Calculated properties

crystal  space group  case  functional  result
CaPbSb$_{2}$I$_{4}$  P3m1  -  r2SCAN+rVV10, averaged at 300 K  average effective mass of holes 1.61 mₑ
Sr2TiGeN4  P4mm  -  r2SCAN  computed energy band gap 0.58 eV
NaCoMoO$_{4}$(OH)  Cc  -  r2SCAN+U  density 3.86 g/cm3; energy relative to competing phases 31 meV atom⁻¹
Bi$_{3}$Se$_{4}$  R$\bar{3}$m  2D sheet, 2L  LDA  cleavage energy E$_{cl}$ 0.27 J/m^2